First-principles data

| compound | symmetry | method | remark | total magnetic moment [μB per formula unit] |
|---|---|---|---|---|
| O3-type NaVS2 | - | DFT-LDA | not the ground state | 1.98 |
| Sc5GeTe4 | I4/m | DFT (PBEsol) | - | 0.00 |